First-principles data

NbFeAs in F$\bar{4}$3m, #216 was studied in LDA, where its unit cell volume equals 175.4 Å³ and its number of atoms in the cell equals 12. Within LDA, ullmannite-type PdSbS in P213 is found to have a unit cell volume (12 atoms) of 228.3 Å³ and a volume per atom of 19.03 Å³. LuCuC in P4$_2$/mmc, #131 was studied in HSE, where its unit cell volume equals 90.77 Å³, its number of formula units Z equals 2 and its volume per atom equals 15.13 Å³. Within r²SCAN, LaPdSn in Pnma is found to have a unit cell volume (Z = 4) of 294.8 Å³. CoAg$_2$Al$_2$ in Fmmm, #69 was studied in SevenNet-0 (machine-learned potential), where its unit cell volume equals 314.2 Å³ and its number of atoms in the cell equals 20. Within LDA, Cr$_6$ZnSi in P4/mmm, #123 (remark: doubtful) is found to have a unit cell volume (Z = 1) of 89.13 Å³. Within GGA-PBE, Ca$_2$Au$_2$Bi in Cmmm, #65 is found to have a unit cell volume of 259.9 Å³, a number of formula units Z of 2 and a volume per atom of 25.99 Å³. Within r2SCAN+rVV10, Bi2CdO2F4 in I4mm is found to have a unit cell volume (Z = 2) of 270.2 Å³. Within PET-OMat-S (machine-learned potential), Al$_3$PAs$_2$ in I$\bar{4}$m2, #119 is found to have a unit cell volume (12 atoms) of 271.3 Å³ and a volume per atom of 22.61 Å³. Within PET-OMat-S (machine-learned potential), Ga4Al4P3As5 in Pm is found to have a unit cell volume of 361.0 Å³, a number of formula units Z of 1 and a volume per atom of 22.56 Å³. Ni2O3 in R-3c was studied in r2SCAN+U, where its unit cell volume (hexagonal axes, Z = 6) equals 288.6 Å³. defect chalcopyrite CoGa$_2$S$_4$ was studied in r²SCAN, where its unit cell volume (Z = 2) equals 289.4 Å³. HfWV2S8 in P2/m was studied in MACE-MPA-0 (machine-learned potential), where its unit cell volume equals 216.4 Å³ and its number of formula units Z equals 1. BaPbHf2O6 in P4/mmm was studied in MACE-MPA-0 (machine-learned potential), where its unit cell volume equals 146.3 Å³ and its number of atoms in the cell equals 10. Ga$_2$BN$_2$Sb in P3m1, #156 was studied in r2SCAN+rVV10, where its unit cell volume (Z = 2) equals 168.0 Å³. Na$_4$H$_2$O$_2$BrCl in Pm, #6 was studied in PET-OMat-S (machine-learned potential), where its unit cell volume (10 atoms) equals 167.0 Å³. ordered Mg$_{0.25}$Zn$_{0.75}$Se$_{0.25}$Te$_{0.5}$S$_{0.25}$ in Pm, #6 was studied in HISS, where its unit cell volume equals 205.5 Å³ and its number of atoms in the cell equals 8. Within MACE-MPA-0 (machine-learned potential), ZrNi$_6$Si$_6$ in P6/mmm, #191 is found to have a unit cell volume (13 atoms) of 159.0 Å³. Within r²SCAN, YScAlN$_3$ in Cm, #8 is found to have a unit cell volume of 282.6 Å³ and a number of atoms in the cell of 24. Within PET-OMat-S (machine-learned potential), AlP in R-3m is found to have a unit cell volume (hexagonal axes, Z = 6) of 257.6 Å³. rocksalt AlAs was studied in GGA-PBE, where its unit cell volume (Z = 4) equals 149.2 Å³. L12 YAl$_3$ was studied in GGA-PBE, where its unit cell volume equals 77.22 Å³, its number of atoms in the cell equals 4 and its volume per atom equals 19.30 Å³. Within GGA-PBEsol, orthorhombic NiGe in Pnma is found to have a unit cell volume (8 atoms) of 104.8 Å³. Within r2SCAN+U, Fe4O3F5 in Imm2 is found to have a unit cell volume of 269.8 Å³ and a number of formula units Z of 2. Within r²SCAN, ordered GeS$_{0.2}$Se$_{0.6}$Te$_{0.2}$ in R3m, #160 is found to have a unit cell volume (hexagonal axes, 30 atoms) of 720.1 Å³. Within r²SCAN, Be2AsN3 in Cmc21 is found to have a unit cell volume (Z = 4) of 207.1 Å³. Heusler MnCu$_2$In was studied in AM05, where its unit cell volume equals 227.5 Å³, its number of atoms in the cell equals 16 and its volume per atom equals 14.22 Å³. Within r²SCAN, Ti2GaSn in I-4m2 is found to have a unit cell volume of 140.2 Å³ and a number of atoms in the cell of 8. LiSnTeI in P3m1 was studied in r2SCAN+rVV10, where its unit cell volume (20 atoms) equals 644.4 Å³ and its volume per atom equals 32.22 Å³. La$_2$FeGaC in P4/mmm, #123 was studied in GGA-PBEsol, where its unit cell volume equals 101.8 Å³, its number of formula units Z equals 1 and its volume per atom equals 20.36 Å³. Within AM05, K$_2$NaNbO$_8$ in I$\bar{4}$2m, #121 is found to have a unit cell volume of 341.1 Å³ and a number of atoms in the cell of 24. Within r2SCANh, EuB$_6$ in Pm$\bar{3}$m, #221 is found to have a unit cell volume (Z = 1) of 72.03 Å³ and a volume per atom of 10.29 Å³.